DFT results

| crystal | space group | system | theory | result |
|---|---|---|---|---|
| MnFe2AuN | P4/mmm | (001) slab, MnAu termination above Fe2N and, on the other side, Fe2N termination above MnAu | DFT (r2SCAN) | mean surface energy 1.49 J/m²; mean tensile surface stress averaged over directions 1.5 N/m |
| NbBe2 | Fd-3m | (111) surface, ending in 3 Be over Nb and, on the other side, ending in Nb over Be | DFT (r2SCAN) | mean surface energy 2.51 J/m²; mean tensile surface stress averaged over directions 1.7 N/m |
| WNiP2 | P63/mmc | (0001) surface, ending in Ni over P and, on the other side, ending in P over W | DFT (r2SCAN) | mean surface energy 1.88 J/m²; mean tensile surface stress averaged over directions 3.2 N/m |
| NiPt | R-3m | (10-11) surface, ending in Ni over Pt and, on the other side, ending in Pt over Ni | DFT (r2SCAN) | mean surface energy 2.19 J/m²; mean tensile surface stress averaged over directions 1.7 N/m |
| AgBS2 | I-42d | (103) slab, Ag termination above S and, on the other side, S termination above B | DFT (r2SCAN) | mean surface energy 0.35 J/m²; empty surface states below conduction bottom 0.42 eV; mean tensile surface stress averaged over directions 0.7 N/m |
| Ca2Ag3Au | Cm | (20-1) surface, ending in Ag over CaAg and, on the other side, ending in Au over CaAg | DFT (r2SCAN) | mean surface energy 0.76 J/m²; mean tensile surface stress averaged over directions 0.4 N/m |
| YSc | Pmma | (101) surface, ending in Y over Y and, on the other side, ending in Sc over Sc | DFT (r2SCAN) | mean surface energy 1.22 J/m²; mean tensile surface stress averaged over directions 0.7 N/m |
| Hf5B6 | Cmmm | (010) surface, ending in Hf over B and B | DFT (r2SCAN) | mean surface energy 1.98 J/m²; mean tensile surface stress averaged over directions 4.7 N/m |
| BaAuSn3 | I4mm | (112) slab, Au termination above BaSn2 and, on the other side, Sn termination above BaSn2 | DFT (r2SCAN) | mean surface energy 0.48 J/m²; mean tensile surface stress averaged over directions 0.9 N/m |
| Tb3Mn3Ga2Si | P-62m | (10-10) slab, Tb termination above Ga and Mn | DFT (r2SCAN) | mean surface energy 1.55 J/m²; mean tensile surface stress averaged over directions 1.4 N/m |
| Ta3Mo3N4 | P4mm | (001) slab, N termination above Ta, Mo, Ta, N, N and Ta and, on the other side, N termination above Mo | DFT (r2SCAN) | mean surface energy 1.36 J/m²; mean tensile surface stress averaged over directions 6.5 N/m |
| SbAs3Se6 | P21/m | (001) slab, Se termination above AsSe and, on the other side, Se termination above As | r²SCAN+rVV10 | mean surface energy 0.20 J/m²; empty surface states below conduction bottom 0.18 eV; mean tensile surface stress averaged over directions 0.2 N/m |